According to LDA, a Pb substitutional on Ga (PbGa) in Al5GaLa2 (Amm2, #38) (1 of 4 replaced) (remark: doubtful: it includes the strain energy of another functional's geometry) has an energy of substitution of 0.54 eV.

At the r²SCAN level, P substituting for Si (site 2 of 4) in SnSi4 (C2/c) (1 in 24) (remark: doubtful) shows an energy of substitution of 0.13 eV.

According to MACE-MPA-0 (machine-learned potential), In substituting for Sn in BeAg2SnS4 (I-4) (1 in 4) has an energy of substitution of -0.08 eV.

According to r²SCAN, Sc substituting for In (site 2 of 3) in InGaN2 (Pm) (1 in 6) has an energy of substitution of -3.45 eV.

At the PBEsol level, Li substituting for Pd (site 3 of 3) in Ti4Pd5Zn (P4/mmm) (1 in 20) shows an energy of substitution of 1.14 eV.

According to r²SCAN, a Bi substitutional on Mg (BiMg) in B8 MgTe (1 of 24 replaced) (remark: doubtful) has an energy of substitution of 3.11 eV.

At the SevenNet-0 (machine-learned potential) level, a Co substitutional on Zr (CoZr) in AlB2-type B2Zr (1 of 8 replaced) shows an energy of substitution of 3.67 eV.

At the vdW-DF-C09 level, Ti substituting for In in Cu2InAlS2Se2 (P1) (1 in 4) (remark: doubtful: it includes the strain energy of another functional's geometry) shows an energy of substitution of -0.85 eV.

At the PBEsol level, a Ga substitutional on Cd (GaCd) in CdO4U (R-3m, #166) (1 of 4 replaced) shows an energy of substitution of -0.47 eV.

At the PET-OMAD-S (machine-learned potential) level, a Ba substitutional on Nb (BaNb) in AlB2-type B2Nb (P6/mmm, #191) (1 of 8 replaced) shows an energy of substitution of 6.88 eV.

According to PBEsol, Co substituting for Ni in Zr2NiGe2 (C2/m) (1 in 6) has an energy of substitution of 0.21 eV.

According to r²SCAN+rVV10, Au substituting for Ni (14-fold site) in Ni2Ge (P63/mmc) (1 in 24) has an energy of substitution of 1.17 eV.

At the vdW-DF-C09 level, a Pb substitutional on In (PbIn) in Au3In3Sb (R-3, #148) (1 of 12 replaced) (remark: doubtful: it includes the strain energy of another functional's geometry) shows an energy of substitution of 0.17 eV.

According to LDA, Pd substituting for Rh (next to 2 Cu, 6 Mg and 6 Rh) in Mg5Rh6Cu (C2/m) (1 in 12) (remark: doubtful: it includes the strain energy of another functional's geometry) has an energy of substitution of -0.76 eV.

According to PBEsol, a Ge substitutional on Al (GeAl) in AlCa4Zn2 (R-3m, #166) (1 of 4 replaced) has an energy of substitution of -0.84 eV.

At the SevenNet-l3i5 (machine-learned potential) level, Se substituting for Sb (next to 4 Ga) in Ga3AlPSb3 (Amm2) (1 in 12) shows an energy of substitution of -0.52 eV.